With r²SCAN+rVV10, we obtain for Ba6AgI5 (C2/m) a Bader partial charge averaged over Ag sites of -1.97 e, a Bader partial charge averaged over Ba sites of 1.18 e and a Bader partial charge averaged over I sites of -1.02 e.
Calculations on La3ScAl8 (R3m) with DFT (r2SCAN) yield a Bader partial charge averaged over La sites of 1.06 e, a Bader partial charge averaged over Sc sites of 1.37 e and a Bader partial charge averaged over Al sites of -0.57 e.
Calculations on CdBeS2 (I-42d) with DFT (r2SCAN) yield a Bader partial charge averaged over Cd sites of 0.93 e, a Bader partial charge averaged over Be sites of 1.68 e and a Bader partial charge averaged over S sites of -1.30 e.
With r²SCAN+U, we obtain for Sr3La2CoFe4O15 (R-3m) a Bader partial charge averaged over Sr sites of 1.63 e, a Bader partial charge averaged over La sites of 2.19 e, a Bader partial charge averaged over Co sites of 1.62 e, a Bader partial charge averaged over Fe sites of 1.96 e and a Bader partial charge averaged over O sites of -1.25 e.